Computed values

zircon-type PaSiO4; r²SCAN shifted to the HSE06 gap; no(589 nm) 1.84; index of refraction for c-polarized light (589 nm) 1.87
AcHf2N3 (P-3m1); r²SCAN, for the best-conducting or the mean polarisation (remark: above a zero of ε1 at 2.60 eV that is too damped to count); lowest plasmon energy for the electric field along the most conductive direction or averaged over directions 13.97 eV
TiCoRhGe (F-43m); r²SCAN; Ti atomic magnetic moment μ(Ti) 0.07 μB; Co atomic magnetic moment μ(Co) 1.62 μB; Rh atomic magnetic moment μ(Rh) 0.33 μB; Ge atomic magnetic moment μ(Ge) 0.05 μB
Nb5Ga2Sb (I4/mcm); r²SCAN; calculated band gap with SOC 0.00 eV